crystal; space group; system; method; result
ThCr2Si2-type TlCo2S2; I4/mmm; double counting: fixed, kelvin: 600; PBEsol+DMFT at 600 K with a fixed double counting, paramagnetic; "E_g (DMFT, paramagnetic) 0.0 eV; mass renormalisation factor within DMFT 2.6; linear specific-heat coefficient γ (DMFT, per f.u.) 66.3 mJ/(mol K²); maximum persistent local moment μ_loc (one Cartesian component, paramagnetic DMFT) 1.1 μB; largest DMFT instantaneous on-site magnetic moment (z component) 1.76 μB"
SrCo2H6; Fd-3m; -; PBEsol+DMFT at 600 K with a fixed double counting, paramagnetic; "E_g (DMFT, paramagnetic) 0.0 eV; mass renormalisation factor within DMFT 1.8; linear specific-heat coefficient γ (DMFT, per f.u.) 17.8 mJ/(mol K²); largest DMFT instantaneous on-site magnetic moment (z component) 1.35 μB; maximum persistent local moment μ_loc (one Cartesian component, paramagnetic DMFT) 0.4 μB"